Simulation summary

## B2C2Sr (I4/mcm, tetragonal)
r2SCAN+SOC results
remark: The undoped crystal's own electrons and holes change the coefficient by 10 μV/K or more up to 10¹⁸ per cm³ at 600 K and up to 10¹⁹ at 900 K, and the second set's often at heavier doping and lower temperature too. Those values hang on the gap, and on giving electrons and holes the same relaxation time. r2SCAN usually makes a gap too narrow. HSE06 gives these bands a gap of 0.85 eV
ratio of electrical conductivity to relaxation time at 300 K without doping: 8.4e-05 ×10¹⁸ per Ω m s
ratio of electrical conductivity to relaxation time at 600 K without doping: 0.051 ×10¹⁸ per Ω m s
ratio of electrical conductivity to relaxation time at 900 K without doping: 0.58 ×10¹⁸ per Ω m s

## Nb6FeIr (Pm-3)
r2SCAN+SOC results
local orbital moment on Fe for spin quantisation along the a axis: 0.060 μ_B

## CeYO2Br2 (P4mm)
HSE06 results
calculated minimum direct band gap: 3.51 eV

## SrSn2S4 (Pnma)
r2SCAN+rVV10 results
K/G: 3.29
vl: 3.89 km s⁻¹
transverse elastic wave velocity vt: 1.81 km s⁻¹
mean sound speed: 2.04 km s⁻¹
θD: 197 K
amorphous limit of the lattice thermal conductivity: 0.44 W/(m·K)

## AgAuIn6Ti8 (I4/mmm, tetragonal)
r²SCAN results
heat of formation: -0.2 eV atom⁻¹

## SrNi12B6 (R-3m)
r²SCAN results
Bader partial charge averaged over Sr sites: 1.42 e
Bader partial charge averaged over Ni sites: 0.02 e
Bader partial charge averaged over B sites: -0.28 e

## Mn6Al2O (P-3m1)
HSE12s results
total magnetic moment per atom: 2.7 μB/atom

## InMg9Sn2 (P4/mmm, tetragonal)
SevenNet-0 (machine-learned potential) results
C44: 5.22 GPa
isotropic Poisson ratio (VRH): 0.415
longitudinal wave velocity of the polycrystalline aggregate: 3.723 km s⁻¹
aggregate shear-wave velocity VS: 1.416 km s⁻¹
θD from elastic constants: 168.7 K

## Ca2LaSbO6 (P21/c), (001) surface, 12.3 Å film
PBEsol results
remark: doubtful: the cells may differ in a second way, such as a distortion that only some of them made, so their differences needn't come from the stated change
surface electron affinity χ: 1.6 eV

## Ni7B3 (P63mc)
r²SCAN results
real part of the dielectric function at 633 nm: -3.8
Im(ε) at 633 nm: 18

## La2Mg7 (R-3m)
r²SCAN results
heat of formation: -0.1 eV atom⁻¹

## AsS2 (C2/m, monoclinic)
r2SCAN+rVV10 results
remark: has imaginary modes
min. phonon freq. (imag. as negative): -120 cm-1
maximum phonon frequency: 486 cm-1